First-principles data

Within SevenNet-0 (machine-learned potential), Ni<sub>2</sub>CoInBi [P3m1] (remark: doubtful: it relaxed to a cell whose proportions differ from the given one's by over 8%) is found to have a volume of the conventional unit cell (5 atoms) of 92.26 Å³ and a volume per atom of 18.45 Å³.